Simulation summary

With r2SCAN, we obtain for Ca3MgAu4 (P4/mmm) an Au 5d orbital occupancy per atom of 9.8 and an occupied Au 5d band center relative to the Fermi level of -4.78 eV.

Calculations on orthorhombic HfTi2NiIr2Al3 (Amm2, #38) with r2SCAN yield a distance between the nearest nickel and aluminum atoms of 2.40 Å, a distance between the nearest iridium and aluminum atoms of 2.61 Å, a distance between the nearest titanium and iridium atoms of 2.66 Å and a distance between the nearest hafnium and iridium atoms of 2.74 Å.

With r2SCAN, we obtain for rhombohedral sodium erbium sulfide NaErS2 (R-3m, #166) a static dielectric constant ε0 of 12.3.

With r2SCAN, we obtain for monoclinic Sc-Fe-Zn compound ScFeZn11 (C2/m, #12) a shear modulus μ of 48.6 GPa, an E-modulus of 125 GPa, a Poisson's ratio (μ) of 0.29, a volumetric mass density of 7.19 g/cm^3, a bulk modulus of 98.7 GPa and a Ranganathan–Ostoja-Starzewski anisotropy index of 0.44.

Calculations on Pt3Bi2Sb (Cmcm) with r2SCAN yield a ħω_p of 5.67 eV, an rms band velocity at the Fermi level of 7.98 ×10⁵ m/s, a bulk resistivity × electron mean free path of 13.0 ×10⁻¹⁶ Ω m², a minimum plasma frequency of 5.55 eV, a Drude plasma energy (maximum over directions) of 5.87 eV and a figure of merit ρλ along the optimal transport axis of 12.3 ×10⁻¹⁶ Ω m².

Calculations on X1-Gd2SiO5 with r2SCAN yield a stiffness matrix element C46 of 5.9 GPa.

Calculations on tetragonal silver cadmium aluminum telluride AgCd2AlTe4 (I-42m, #121) with PBEsol yield a hole eff. mass (directional harmonic avg.) of 0.226 m₀, an isotropic shear modulus μ (Hill approximation) of 15.56 GPa, an E_VRH of 41.90 GPa, an elastic constant C11 of 58.89 GPa, an elastic constant C12 of 38.60 GPa and an elastic constant C13 of 39.14 GPa.

Calculations on Cl on O's site in MgZn3O4 (Pmn21) (site 2a at 0 0.17 0.62) with r²SCAN with HSE06 band edges yield a (+1/0) level relative to the valence band maximum of 3.15 eV and a donor ionization energy (+1/0) of 0.06 eV.

Calculations on W3Mo5 (Cmmm) with r2SCAN yield a stiffness matrix element C11 of 521 GPa, a stiffness matrix element C12 of 177 GPa, a stiffness matrix element C13 of 174 GPa, a stiffness matrix element C22 of 470 GPa, a stiffness matrix element C23 of 224 GPa and a stiffness matrix element C33 of 471 GPa.

With r2SCAN, we obtain for cubic yttrium palladium oxide Y2Pd2O7 (Fd-3m, #227) (at 300 kelvin) a frequency at which the normalised accumulated lattice thermal conductivity for 100 nm crystallites reaches 50% of 93 1/cm and a frequency at which the normalised accumulated lattice thermal conductivity for 100 nm crystallites reaches 90% of 258 1/cm.

With PBEsol, we obtain for monoclinic magnesium silver gallium telluride MgAgGaTe3 (Cm, #8) a B0 of 43 GPa.

Calculations on monolayer ZrS3 on TaS2 with r²SCAN+rVV10 with HSE06 band edges (remark: this method failed a lab check: a barrier's change between two contacts, against spectra) yield an electron barrier height of 1.35 eV and a hole barrier height of 0.672 eV.

With r²SCAN with HSE06 band edges, we obtain for a Ni substitutional on Li in monoclinic Li3SbO4 (P2/c, #13) (Wyck. 2e, frac. coords [0, 0.65, 0.25]) (remark: further charges may be stable) a (+3/+2) level relative to the valence band maximum of 0.40 eV, a (+3/+2) level's depth below the conduction band minimum of 4.75 eV, a (+2/+1) level relative to the valence band maximum of 1.32 eV, a (+2/+1) level's depth below the conduction band minimum of 3.83 eV, a (+1/0) level relative to the valence band maximum of 4.88 eV and a donor ionization energy (+1/0) of 0.26 eV.

With r2SCAN, we obtain for orthorhombic beryllium tin nitride BeSnN2 (Pna2_1, #33) a Be a-axis RMS displacement at 298 K of 0.075 Å, an rms vibrational amplitude of Be in the b direction at 298 K of 0.070 Å, an rms thermal displacement of Be atoms parallel to c at 298 K of 0.071 Å, a Sn a-axis RMS displacement at 298 K of 0.057 Å, an rms vibrational amplitude of Sn in the b direction at 298 K of 0.059 Å and an rms thermal displacement of Sn atoms parallel to c at 298 K of 0.060 Å.

With r²SCAN + SOC, we obtain for monoclinic cesium potassium silver phosphide CsKAgP (P2_1/m, #11) a VB spin splitting of 0.00 meV, a coefficient α of the SOC-induced valence-band spin splitting of 0.00 eV Å, a conduction-electron spin splitting of 0.00 meV and a CB spin-splitting coefficient α of 0.00 eV Å.

Calculations on monoclinic La-Mg-Pd-Al compound La2Mg3Pd2Al (Cm, #8) with r2SCAN yield a product of resistivity and electron mean free path along the least favourable axis of 37.8 ×10⁻¹⁶ Ω m².